DFT results

Formula; Symmetry; Functional; Result
K2CuF4 (potassium tetrafluorocuprate(II)); Cmce, #64; r²SCAN; "single-axis rms displacement u_rms (K, 298 K) 0.133 Å; single-axis rms displacement u_rms (Cu, 298 K) 0.095 Å; single-axis rms displacement u_rms (F, 298 K) 0.141 Å"
Sr4FeRuO8; Cmmm, #65; r2SCAN+U; "single-axis rms displacement u_rms (Sr, 298 K) 0.081 Å; single-axis rms displacement u_rms (Fe, 298 K) 0.064 Å; single-axis rms displacement u_rms (Ru, 298 K) 0.054 Å; single-axis rms displacement u_rms (O, 298 K) 0.093 Å"